First-principles data

compound & symmetry & method & imaginary part of the interband dielectric function at 0.5 eV & imaginary part of the interband dielectric function at 0.75 eV & imaginary part of the interband dielectric function at 1 eV & imaginary part of the interband dielectric function at 1.25 eV & imaginary part of the interband dielectric function at 1.5 eV & imaginary part of the interband dielectric function at 2 eV \\
\hline
cesium rubidium thallium fluoride Cs₃RbTl₂F₉ & P3̄m1 & r2SCAN meta-GGA & 0.00 & 0.00 & 0.15 & 1.1 & 0.88 & 0.71 \\
tungsten ruthenium silicide WRu₅Si₄ & P4/mmm & r2SCAN meta-GGA & 23 & 14 & 22 & 12 & 11 & 17 \\